Computed values

1. Ni8GaAl intermetallic (R-3m, no. 166): r2SCAN net magnetic moment 3.45 μB per formula unit
2. Mn3Fe4Co intermetallic (Pmm2, no. 25): rev-vdW-DF2 (remark: doubtful) net magnetic moment 0.43 μB per formula unit
3. Hf4Si5Se (Cmcm, no. 63): r2SCAN net magnetic moment 0.00 μB per formula unit
4. Hf3VN4 (Cmmm): PBEsol (remark: another spin order may be lower) net magnetic moment 1.02 μB per formula unit
5. Mg2Pt9Ir (P4/mmm): r2SCAN (remark: doubtful) net magnetic moment 1.96 μB per formula unit
6. BaTaO2N (Pmc2_1, no. 26): r2SCAN net magnetic moment 0.00 μB per formula unit
7. K3Ba3Bi2Sb (Imm2): r2SCAN net magnetic moment 0.00 μB per formula unit
8. CrB-type VB: r2SCAN net magnetic moment 0.00 μB per formula unit
9. InAlO3 (indium aluminum oxide) (R-3, no. 148): HSE06 net magnetic moment 0.00 μB per formula unit
10. Mn6AgZnN2 (manganese silver zinc nitride) (P4/mmm, no. 123): SCAN (remark: another spin order may be lower) net magnetic moment 18.39 μB per formula unit
11. NbV2O6 (niobium vanadium oxide) (P4_2/mnm, no. 136): r2SCAN (remark: another spin order may be lower) net magnetic moment 3.00 μB per formula unit
12. IrCuH8 (I-4): r2SCAN+D4 net magnetic moment 0.00 μB per formula unit
13. SrLaMnFeO6 (Cm, no. 8): r2SCAN+U net magnetic moment 8.0 μB per formula unit
14. Li2CoBeP2 (lithium cobalt beryllium phosphide) (P-4m2, no. 115): r2SCAN net magnetic moment 0.00 μB per formula unit
15. Bi24InGa7O48 (bismuth indium gallium oxide) (Cm, no. 8): r2SCANh net magnetic moment 0.00 μB per formula unit
16. Ti3Al2 intermetallic (C2/m, no. 12): PBEsol (remark: another spin order may be lower) net magnetic moment 0.82 μB per formula unit